DFT results

Task: estimate the Boltzmann equation in the hybrid HSE06 result for CuFeO3 [R-3] (remark: without scattering by spins).
Answer: ratio of the best direction's lattice thermal conductivity to the worst's at 300 K by the Boltzmann equation in HSE06 1.02, lattice thermal conductivity in its worst direction at 300 K by the Boltzmann equation in HSE06 14.70 W/(m K) and mean lattice thermal conductivity at 300 K by the Boltzmann equation in HSE06 14.81 W/(m K)